When TaV3Re4 [Im-3m] is calculated with r2SCAN meta-GGA, the magnetic moment per atom is 0.0 Bohr magnetons per atom. When LiNZn [P6<sub>3</sub>mc] is calculated with rev-vdW-DF2, the magnetic moment per atom is 0.0 Bohr magnetons per atom. We ran r2SCAN+rVV10 on F<sub>6</sub>GaRb<sub>2</sub>Sc [Fm-3m] and found that its magnetic moment per atom is 0.0 Bohr magnetons per atom. When chalcopyrite CdGeP2 [I-42d] is calculated with r2SCAN+rVV10, the magnetic moment per atom is 0.0 Bohr magnetons per atom.